DFT results

According to a learned potential, harmonic, on a structure that the potential relaxed and DFT didn't, Ba2LaI2Br5 [P21/m] has a lowest optical phonon at Γ (negative if imaginary) by a learned potential of 28 cm⁻¹, a highest phonon at Γ without the LO shift by a learned potential of 166 cm⁻¹, a lowest phonon among the waves that double the cell (negative if imaginary) by a learned potential of 16 cm⁻¹, a mean phonon frequency by a learned potential of 93 cm⁻¹ and a vibrational entropy at 298 K by a learned potential of 472 J/(mol K).